First-principles data

Q: What does WC give for the barium magnesium arsenide BaMg2As2 in Fddd (remark: doubtful: it includes the strain energy of another functional's geometry)?
A: The enthalpy of formation is -0.90 eV/atom.

Q: What does r2SCAN give for β-lutetium disilicate?
A: The K is 157 GPa.

Q: What does G0W0 with spin-orbit coupling give for the lithium thallium cadmium selenide LiTlCdSe3 in Cm?
A: The theoretical band gap is 1.59 eV.

Task: estimate the r2SCAN result for the hafnium titanium nitride Hf5TiN5 in C2/m.
Answer: second-order elastic constant C46 4.1 GPa

Task: estimate the r2SCAN result for CaB2C2 in I4/mcm.
Answer: theoretical band gap 0.67 eV

Task: estimate the r2SCAN result for the Ba-Zn-Al compound BaZnAl2 in R-3m.
Answer: shortest Zn–Al bond length 2.61 Å and shortest Ba–Al bond length 3.54 Å

Task: estimate the r²SCAN+rVV10 result for cubic LaMg(100) covered by tetragonal Nb3B2(100).
Answer: interface separation energy 2.77 J/m2, closest atomic contact across the interface 2.70 Å and work function of Nb3B2 minus that of LaMg 1.49 eV

Q: What does r²SCANh give for zircon-type scandium orthovanadate in I4_1/amd?
A: The enthalpy of formation is -3.16 eV/atom.